Simulation summary

When Ni9PtFeMn (P4mm) is calculated with revPBE (remark: another spin order may be lower), the total spin moment is 12.14 μB per formula unit.